DFT results

[DFT (r2SCAN)] Ba3MgTaNbO9 in #156 (remark: signs depend on the cell's orientation): 51 component of the linear electro-optic tensor r = 1.96 pm/V, 22 component of the linear electro-optic tensor r = 1.27 pm/V, 13 component of the linear electro-optic tensor r = 0.95 pm/V, 33 component of the linear electro-optic tensor r = 0.75 pm/V
[r²SCAN and r²SCAN+rVV10] MgCd3S4 in #215 (remark: signs depend on the cell's orientation): 41 component of the linear electro-optic tensor r = -2.40 pm/V
[DFT (r2SCAN)] Nb2O2(Se2O5)(SeO3)2 in #7 (remark: signs depend on the cell's orientation): 51 component of the linear electro-optic tensor r = -0.39 pm/V, 11 component of the linear electro-optic tensor r = -0.37 pm/V, 31 component of the linear electro-optic tensor r = -0.24 pm/V, 13 component of the linear electro-optic tensor r = -0.22 pm/V
[DFT (r2SCAN)] RuSi4P4 in #1 (remark: signs depend on the cell's orientation): 22 component of the linear electro-optic tensor r = 0.61 pm/V, 11 component of the linear electro-optic tensor r = 0.49 pm/V, 32 component of the linear electro-optic tensor r = 0.36 pm/V, 12 component of the linear electro-optic tensor r = 0.31 pm/V, 33 component of the linear electro-optic tensor r = 0.25 pm/V, 23 component of the linear electro-optic tensor r = 0.22 pm/V
[r²SCAN and r²SCAN+rVV10] Cd2Zn2TeSe3 in #5 (remark: signs depend on the cell's orientation): 32 component of the linear electro-optic tensor r = 2.81 pm/V, 43 component of the linear electro-optic tensor r = 2.78 pm/V, 61 component of the linear electro-optic tensor r = -2.57 pm/V, 12 component of the linear electro-optic tensor r = -2.44 pm/V, 41 component of the linear electro-optic tensor r = 2.14 pm/V, 52 component of the linear electro-optic tensor r = 2.03 pm/V
[DFT (r2SCAN)] Zn2NCl in Pna21 (remark: signs depend on the cell's orientation): 13 component of the linear electro-optic tensor r = -11.1 pm/V, 23 component of the linear electro-optic tensor r = -9.39 pm/V, 33 component of the linear electro-optic tensor r = 6.09 pm/V, 51 component of the linear electro-optic tensor r = -2.00 pm/V, 42 component of the linear electro-optic tensor r = -1.79 pm/V
[r²SCAN and r²SCAN+rVV10] ZnGaAlTeSe3 in #1 (remark: signs depend on the cell's orientation): 13 component of the linear electro-optic tensor r = 0.14 pm/V, 33 component of the linear electro-optic tensor r = -0.13 pm/V, 61 component of the linear electro-optic tensor r = -0.04 pm/V, 32 component of the linear electro-optic tensor r = 0.03 pm/V, 43 component of the linear electro-optic tensor r = -0.01 pm/V, 12 component of the linear electro-optic tensor r = -0.01 pm/V
[DFT (r2SCAN)] Ba4Ti11O26 in #1 (remark: signs depend on the cell's orientation): 61 component of the linear electro-optic tensor r = -6.57 pm/V, 23 component of the linear electro-optic tensor r = -5.77 pm/V, 33 component of the linear electro-optic tensor r = -4.43 pm/V, 13 component of the linear electro-optic tensor r = -3.92 pm/V, 11 component of the linear electro-optic tensor r = 3.79 pm/V, 21 component of the linear electro-optic tensor r = 3.66 pm/V
[DFT (r2SCAN)] MgZn2S3 in #36 (remark: signs depend on the cell's orientation): 33 component of the linear electro-optic tensor r = 1.05 pm/V, 42 component of the linear electro-optic tensor r = -0.60 pm/V, 23 component of the linear electro-optic tensor r = -0.55 pm/V, 51 component of the linear electro-optic tensor r = -0.48 pm/V, 13 component of the linear electro-optic tensor r = -0.48 pm/V
[DFT (r2SCAN)] ZnBeS2 in #26 (remark: signs depend on the cell's orientation): 33 component of the linear electro-optic tensor r = -0.89 pm/V, 23 component of the linear electro-optic tensor r = 0.51 pm/V, 42 component of the linear electro-optic tensor r = 0.44 pm/V, 51 component of the linear electro-optic tensor r = 0.35 pm/V, 13 component of the linear electro-optic tensor r = 0.20 pm/V
[DFT (r2SCAN)] SrCu2GeSe4 in #40 (remark: signs depend on the cell's orientation): 33 component of the linear electro-optic tensor r = -2.88 pm/V, 51 component of the linear electro-optic tensor r = 1.26 pm/V, 13 component of the linear electro-optic tensor r = 0.64 pm/V, 42 component of the linear electro-optic tensor r = -0.63 pm/V, 23 component of the linear electro-optic tensor r = -0.61 pm/V
[r²SCAN and r²SCAN+rVV10] MgAl2Te3Se in P1 (remark: signs depend on the cell's orientation): 11 component of the linear electro-optic tensor r = 0.27 pm/V, 12 component of the linear electro-optic tensor r = -0.17 pm/V, 21 component of the linear electro-optic tensor r = 0.14 pm/V, 62 component of the linear electro-optic tensor r = 0.13 pm/V, 33 component of the linear electro-optic tensor r = 0.11 pm/V, 61 component of the linear electro-optic tensor r = -0.08 pm/V
[r²SCAN and r²SCAN+rVV10] ZnGa2TeSe3 in #1 (remark: signs depend on the cell's orientation): 21 component of the linear electro-optic tensor r = -0.13 pm/V, 13 component of the linear electro-optic tensor r = -0.10 pm/V, 62 component of the linear electro-optic tensor r = -0.05 pm/V, 12 component of the linear electro-optic tensor r = -0.02 pm/V, 61 component of the linear electro-optic tensor r = 0.00 pm/V, 22 component of the linear electro-optic tensor r = 0.00 pm/V
[r²SCAN and r²SCAN+rVV10] Li3VO4·8H2O in P1 (remark: signs depend on the cell's orientation): 32 component of the linear electro-optic tensor r = -1.98 pm/V, 43 component of the linear electro-optic tensor r = -1.82 pm/V, 11 component of the linear electro-optic tensor r = -1.78 pm/V, 22 component of the linear electro-optic tensor r = 1.69 pm/V, 62 component of the linear electro-optic tensor r = 1.58 pm/V, 21 component of the linear electro-optic tensor r = 1.37 pm/V
[r²SCAN and r²SCAN+rVV10] Cd3ZnSe4 in #215 (remark: signs depend on the cell's orientation): 41 component of the linear electro-optic tensor r = -3.54 pm/V
[r²SCAN and r²SCAN+rVV10] LiTcO4·3H2O in P63mc (remark: signs depend on the cell's orientation): 13 component of the linear electro-optic tensor r = -0.82 pm/V, 33 component of the linear electro-optic tensor r = 0.39 pm/V, 51 component of the linear electro-optic tensor r = -0.29 pm/V
[DFT (r2SCAN)] ZnAl2SeS3 in P1 (remark: signs depend on the cell's orientation): 32 component of the linear electro-optic tensor r = 0.08 pm/V, 22 component of the linear electro-optic tensor r = 0.08 pm/V, 62 component of the linear electro-optic tensor r = 0.06 pm/V, 61 component of the linear electro-optic tensor r = 0.02 pm/V, 12 component of the linear electro-optic tensor r = -0.01 pm/V, 21 component of the linear electro-optic tensor r = -0.01 pm/V
[r²SCAN and r²SCAN+rVV10] WMoSe3S in #187 (remark: signs depend on the cell's orientation): 22 component of the linear electro-optic tensor r = 0.31 pm/V
[r²SCAN and r²SCAN+rVV10] In2Te3 in #9 (remark: signs depend on the cell's orientation): 21 component of the linear electro-optic tensor r = 2.38 pm/V, 62 component of the linear electro-optic tensor r = 1.79 pm/V, 42 component of the linear electro-optic tensor r = -1.47 pm/V, 31 component of the linear electro-optic tensor r = -0.87 pm/V
[DFT (r2SCAN)] Cu3PSe2S2 in #31 (remark: signs depend on the cell's orientation): 33 component of the linear electro-optic tensor r = 4.45 pm/V, 23 component of the linear electro-optic tensor r = -1.52 pm/V, 13 component of the linear electro-optic tensor r = -1.17 pm/V, 42 component of the linear electro-optic tensor r = -1.11 pm/V, 51 component of the linear electro-optic tensor r = -0.79 pm/V
[r²SCAN and r²SCAN+rVV10] TeF4 in #19 (remark: signs depend on the cell's orientation): 63 component of the linear electro-optic tensor r = 0.97 pm/V, 52 component of the linear electro-optic tensor r = 0.83 pm/V, 41 component of the linear electro-optic tensor r = 0.64 pm/V
[DFT (r2SCAN)] half-Heusler TaPtGa (remark: signs depend on the cell's orientation): 41 component of the linear electro-optic tensor r = -1.79 pm/V
[r²SCAN and r²SCAN+rVV10] InGaTe3 in #9 (remark: signs depend on the cell's orientation): 33 component of the linear electro-optic tensor r = -14.6 pm/V, 21 component of the linear electro-optic tensor r = -7.08 pm/V, 62 component of the linear electro-optic tensor r = -6.42 pm/V, 23 component of the linear electro-optic tensor r = 6.35 pm/V, 42 component of the linear electro-optic tensor r = 4.38 pm/V, 51 component of the linear electro-optic tensor r = 3.09 pm/V
[r²SCAN and r²SCAN+rVV10] AgBiSeS in P63mc (remark: signs depend on the cell's orientation): 51 component of the linear electro-optic tensor r = 3.88 pm/V, 33 component of the linear electro-optic tensor r = -0.76 pm/V, 13 component of the linear electro-optic tensor r = 0.21 pm/V
[r²SCAN and r²SCAN+rVV10] YAgTe2 in #113 (remark: signs depend on the cell's orientation): 41 component of the linear electro-optic tensor r = 0.90 pm/V, 63 component of the linear electro-optic tensor r = 0.08 pm/V
[DFT (r2SCAN)] NaSm3GeS7 in #173 (remark: signs depend on the cell's orientation): 13 component of the linear electro-optic tensor r = 1.45 pm/V, 33 component of the linear electro-optic tensor r = -1.05 pm/V, 41 component of the linear electro-optic tensor r = -0.14 pm/V, 51 component of the linear electro-optic tensor r = -0.03 pm/V
[r²SCAN and r²SCAN+rVV10] WMoSeS3 in #156 (remark: signs depend on the cell's orientation): 33 component of the linear electro-optic tensor r = -0.19 pm/V, 22 component of the linear electro-optic tensor r = 0.07 pm/V, 51 component of the linear electro-optic tensor r = -0.06 pm/V, 13 component of the linear electro-optic tensor r = -0.03 pm/V
[DFT (r2SCAN)] YSc(AsO4)2 in #119 (remark: signs depend on the cell's orientation): 13 component of the linear electro-optic tensor r = 1.75 pm/V, 51 component of the linear electro-optic tensor r = 1.55 pm/V
[DFT (r2SCAN)] ZnBeSe2 in #122 (remark: signs depend on the cell's orientation): 63 component of the linear electro-optic tensor r = -1.20 pm/V, 41 component of the linear electro-optic tensor r = -0.97 pm/V
[DFT (r2SCAN)] Ag2AlAsS4 in #1 (remark: signs depend on the cell's orientation): 13 component of the linear electro-optic tensor r = 1.39 pm/V, 33 component of the linear electro-optic tensor r = -1.26 pm/V, 11 component of the linear electro-optic tensor r = 1.00 pm/V, 31 component of the linear electro-optic tensor r = -0.67 pm/V, 21 component of the linear electro-optic tensor r = 0.30 pm/V, 12 component of the linear electro-optic tensor r = 0.28 pm/V